Q: What does DFT-HSE06 give for Ga2SbBi [I-42d]?
A: The unit cell volume is 486.9 Å³ and the number of atoms in the cell is 16.

Task: estimate the r2SCAN0 result for CeCo3B2 [P6/mmm].
Answer: unit cell volume 72.06 Å³ and number of formula units Z 1

Task: estimate the DFT-r2SCAN result for pyrochlore Y2Ru2O7.
Answer: unit cell volume 1050 Å³ and number of atoms in the cell 88

Task: estimate the DFT-PBEsol result for AlInSi2O7 [C2].
Answer: unit cell volume 235.5 Å³ and number of formula units Z 2

Task: estimate the DFT-r2SCAN result for NbNi15Ge4 [P4/mmm].
Answer: unit cell volume 224.6 Å³ and number of formula units Z 1

Task: estimate the r2SCAN+rVV10 result for NbO2(ClO2) [Cc].
Answer: unit cell volume (Z = 4) 341.5 Å³

Q: What does DFT-PBEsol give for ZrRhPdAg [Pmmm]?
A: The unit cell volume is 63.53 Å³ and the number of formula units Z is 1.

Task: estimate the DFT-r2SCAN result for Ti2SbBi [R-3m].
Answer: unit cell volume (hexagonal axes) 272.6 Å³ and number of atoms in the cell 12

Task: estimate the SevenNet-0 (machine-learned potential) result for BaPt2InSn [P2_1/m].
Answer: unit cell volume (10 atoms) 249.3 Å³

Task: estimate the r2SCAN0 result for ErPO4 [I41/amd].
Answer: unit cell volume 275.3 Å³ and number of formula units Z 4

Task: estimate the optPBE-vdW result for Mn2CoIn [F-43m] (remark: not the ground state).
Answer: unit cell volume 235.5 Å³ and number of atoms in the cell 16

Task: estimate the PET-OMAD-S (machine-learned potential) result for Al2GaNP2 [P3m1].
Answer: unit cell volume (Z = 1) 102.9 Å³